{"compound": "NaBe4SbO7", "space_group": "P63mc", "system": "holes", "method": "HSE06 + spin-orbit coupling", "S (300 K, doping 1e+18 cm⁻³) [uV/K]": 757, "S (300 K, doping 1e+19 cm⁻³) [uV/K]": 559, "S (300 K, doping 1e+20 cm⁻³) [uV/K]": 363, "S (300 K, doping 1e+21 cm⁻³) [uV/K]": 174}
{"compound": "Y10Ge3Bi3", "space_group": "P-62m", "method": "r2SCAN+rVV10", "elongation of the crystal's equilibrium form": 1, "Wulff shape flatness": 1.118, "fraction of the Wulff shape covered by the predominant {hkl} family [%]": 37, "mean surface energy of the equilibrium morphology [J/m²]": 1.12, "energy of formation for a particle 5 nanometres in size [eV atom⁻¹]": -0.653, "particle sphericity from the Wulff construction": 0.96}
{"compound": "ordered AlSb0.5As0.5", "space_group": "P-4m2", "system": "at T = 600 K", "method": "r2SCAN+rVV10", "lattice heat conductivity [W m⁻¹ K⁻¹]": 21, "κ_L (isotopically pure) [W m⁻¹ K⁻¹]": 21, "polycrystalline lattice thermal conductivity (100 nm grain size) [W m⁻¹ K⁻¹]": 9.6, "phonon thermal diffusivity [mm²/s]": 13, "volumetric heat capacity at constant volume [MJ/(m³ K)]": 1.56, "heat-capacity-weighted mean anharmonic linewidth relative to frequency (%)": 0.72}
{"compound": "TiHfIr2", "space_group": "P4/mmm", "method": "PBEsol+DMFT", "maximum long-time d-shell magnetic moment in the paramagnetic phase [μ_B]": 0.066, "instantaneous d-shell moment (maximum over sites) [μ_B]": 1.548, "QP mass enhancement": 1.042}
{"compound": "C20H6F10N2O2", "space_group": "P-1", "method": "r2SCAN+rVV10", "formation energy per atom [eV atom⁻¹]": -0.56}
{"compound": "Cr2RhB2", "space_group": "Immm", "method": "DFT (r2SCAN)", "shear modulus [GPa]": 108, "E [GPa]": 272, "Poisson coefficient": 0.26, "density [g/cm^3]": 7.29, "bulk modulus [GPa]": 180, "universal anisotropy": 3.2}
{"compound": "La3SnN2", "space_group": "I4/mmm", "system": "at 2 GPa", "method": "DFT (r2SCAN)", "unit-cell parameter a [Å]": 4.860, "c [Å]": 12.22, "density [g/cm^3]": 6.482, "mean distance to the closest neighbouring atom [Å]": 2.607, "smallest first-neighbour distance of tin [Å]": 3.437, "maximum first-shell Sn–neighbour separation r_max [Å]": 4.186}
{"compound": "CsRb3TeSe", "space_group": "I212121", "method": "PBEsol+D3(BJ)", "hole effective mass (harmonic mean over directions) [m_0]": 1.779, "ΔE_mix vs. P-4m2 CsRb3Te2 and P-4m2 CsRb3Se2 [meV per atom]": 4.814}
{"compound": "LaRh6Ge3Si", "space_group": "P-6m2", "method": "DFT (r2SCAN)", "ω_p [eV]": 3.21, "Fermi-surface rms average of v_F [×10⁵ m/s]": 4.21, "interconnect figure of merit ρλ [×10⁻¹⁶ Ω m²]": 21.8, "min. plasma freq. [eV]": 3.07, "ω_p,max [eV]": 3.46, "ρ × λ (best axis) [×10⁻¹⁶ Ω m²]": 19.6}
{"compound": "Cs2SnBr2Cl2", "space_group": "I4/mmm", "method": "r2SCAN+rVV10 shifted to the HSE06 gap", "refractive index in the long-wavelength limit": 1.98, "ε_∞": 3.92, "589 nm refractive index": 2.43, "zero-frequency electronic birefringence Δn(0)": 0.106, "Δn at 589 nm": 0.626, "photon energy hν at the 1 per micron onset of direct absorption [eV]": 2.00}
{"compound": "a-Sn-Si-In-O (cation ratio Sn:Si:In = 65:25:10)", "method": "r2SCAN+rVV10", "remark": "a learned potential made the glass", "electronic dielectric constant": 3.76, "static relative permittivity": 11.4}
{"compound": "Ca2Ir4CuGe3", "space_group": "P-4m2", "method": "DFT (r2SCAN)", "absolute value of eQV_zz/h at the copper nucleus [MHz]": 9.83, "Cu NQR frequency ν_NQR (highest line) [MHz]": 4.92}